InAlP2(001) contacted by ScNi2Ga | r2SCAN with HSE06 band edges (remark: this method failed its lab check) | E_c − E_F at the interface: 0.91 eV | E_F − E_v at the interface: 1.32 eV
tetragonal AlInP2(112) [zincblende (110)]/chalcopyrite MgGeAs2(110) interface | r2SCAN+rVV10 with dielectric-dependent hybrid r2SCAN band edges (remark: not checked against measurements) | barrier height for holes going from the film to the substrate: -0.32 eV | barrier height for electrons going from the substrate to the film: 0.36 eV
Cd3Zn2TeSe4 (Imm2), at 300 K | r2SCAN+rVV10 | median free path of the heat carriers: 90 nm | median v_g of heat-carrying phonons: 1.8 km s⁻¹ | thermal-conductivity-weighted median phonon lifetime: 52 ps
ScRh2In (P4/mmm) | r2SCAN meta-GGA | spectral width of the indefinite-permittivity range: 0.00 eV | absorptive part ε_2 of the interband dielectric function averaged from 800 to 2500 nm: 40